First-principles data

orthorhombic distrontium silicide [Pnma, #62], temperature: 900, bands: hse06 by Boltzmann transport at a constant relaxation time (r2SCAN's bands fitted to HSE06's, with spin-orbit coupling) => Seebeck coefficient without doping at 900 K -310 μV/K